Simulation summary

compound	symmetry	case	theory	remark	result
tetragonal K2 Na1 O8 V1	I-42m, no. 121	-	mTASK	doubtful	hole mass (harmonic mean over directions) 4.776 m_e
Ag2Br13	P-1	-	r2SCAN+rVV10	-	nearest neighbours (Br–Br) 2.47 Å; nearest neighbours (Ag–Br) 2.55 Å
orthorhombic Sb2 Sr2 Zn1	Cmc2₁, no. 36	-	r2SCAN+rVV10	-	electron mass (along a) 0.13 m_e; electron mass (along c) 0.66 m_e; electron mass (along b) 1.1 m_e
monoclinic O6 Si2 Zr1	C2/c, no. 15	missing silicon atom	r2SCAN with HSE06 band edges	further charges may be stable	transition level above valence band (0/-2) 2.69 eV; transition level below conduction band (0/-2) 4.09 eV; transition level above valence band (-2/-4) 4.54 eV; transition level below conduction band (-2/-4) 2.24 eV
telluropalladinite (Pd₉Te₄)	-	(110) face	RPBE	-	adsorption energy of H by RPBE 0.06 eV; adsorption energy of OOH by RPBE 4.45 eV; adsorption energy of H less that of OOH by RPBE -4.39 eV
monoclinic Al2 Cu3 Ni1 O6	C2/m, no. 12	-	PBEsol+DMFT	-	largest lasting moment of a d shell in the paramagnet 1.774 μB; largest instantaneous moment of a d shell 1.835 μB
hexagonal BiTeCl (bismuth telluride chloride)	P6₃mc, no. 186	-	r2SCAN with spin–orbit coupling	The undoped crystal's own electrons and holes change the coefficient by 10 μV/K or more up to 10¹⁸ per cm³ at 600 K and up to 10¹⁹ at 900 K, and the second set's often at heavier doping and lower temperature too. Those values, of which some even have their sign reversed, hang on the gap, and on giving electrons and holes the same relaxation time. r2SCAN usually makes a gap too narrow. HSE06 gives these bands a gap of 0.78 eV	undoped Seebeck coefficient (a, 300 K) -522 μV/K; undoped Seebeck coefficient (a, 600 K) -358 μV/K; undoped Seebeck coefficient (a, 900 K) -280 μV/K; undoped Seebeck coefficient (c, 300 K) 338 μV/K; undoped Seebeck coefficient (c, 600 K) 258 μV/K; undoped Seebeck coefficient (c, 900 K) 224 μV/K
Al3P2As	Pmn21	-	PET-OMAD-S (machine-learned potential)	-	elastic Debye temperature 451.6 K
NbVCo2	P4/mmm	-	DFT-r2SCAN	-	states at the Fermi level 0.46 per eV per atom
monoclinic Cl7 Na3 Te1	Cm, no. 8	-	r2SCAN+rVV10	-	volume 27.3 Å³ per atom
Mg2Ga5Al	Pbam	-	DFT-r2SCAN	-	width of hyperbolic range 0.00 eV; mean interband ε2 from 800 to 2500 nm 85
amorphous Si44Ge22S34	-	-	r2SCAN+rVV10	a learned potential made the glass	mean Born charge (Ge) 0.61 e; mean Born charge (S) -1.88 e; mean Born charge (Si) 1.15 e
triclinic Lu1 Na1 P2 S6	P-1, no. 2	at a temperature of 300 K	DFT-r2SCAN	-	median free path (heat carriers) 13 nm; median speed (heat carriers) 2.1 km/s; median lifetime (heat carriers) 5.9 ps
Rb2KHoF6	P21/c	-	DFT-r2SCAN	-	mean on site force constant (Rb) 35 N/m; mean on site force constant (K) 58 N/m; mean on site force constant (Ho) 315 N/m; mean on site force constant (F) 77 N/m
CaGdGa3O7	Cmm2	-	DFT-r2SCAN	-	field gradient Vzz (Ca) -4.03 ×10²¹ V/m²; field gradient's asymmetry (Ca) 0.43; quadrupole coupling size (Ca) 3.97 MHz; highest NQR line (Ca) 0.835 MHz; field gradient Vzz (Gd) -24.4 ×10²¹ V/m²; field gradient's asymmetry (Gd) 0.02
orthorhombic Al2 Ga1 P3	Imm2, no. 44	-1% axial strain in the [100] direction	DFT-r2SCAN	-	lowest optical phonon at the zone centre (negative if imaginary) 125.8 cm⁻¹; mean lattice thermal conductivity at 300 K 47.26 W/(m K); mean lattice thermal conductivity at 300 K with a single isotope of each element 48.53 W/(m K)